At the PBEsol level, Zr3Ni (Cmcm) shows a phonon-limited resistivity at 300 K along the best direction of 61.40 μΩ cm, a ratio of the highest to the lowest resistivity by direction of 1.82, a phonon-limited resistivity at 77 K by Ziman's formula of 14.61 μΩ cm, a rise of the phonon-limited resistivity with temperature at 300 K of 0.36 % per K, a Drude lifetime of the electrons at 300 K of 7.0 fs and a plasma energy in PBEsol of 2.88 eV. According to HSEsol, BeTe (F-43m) (-0.8% biaxial strain in the (001) plane) has a theoretical smallest direct gap of 4.426 eV. Measurements on unstrained BeTe (F-43m) find a smallest direct gap of 4.1 eV (298 K). At the r²SCAN+U level, NiNbO4 (P2/c) shows a density of 5.76 g/cm³. At the r²SCAN+rVV10 level, HgS (Pnma) shows a net magnetic moment of 0.00 μB/atom.